First-principles data

compound  symmetry  theory  result
lautite (CuAsS)  No. 62  PET-OMAD-S (machine-learned potential)  cell volume 226.9 Å³; number of atoms in the cell 12
Pd2In3  P-3m1  DFT-r2SCAN  volume of the unit cell 99.80 Å³; number of formula units Z 1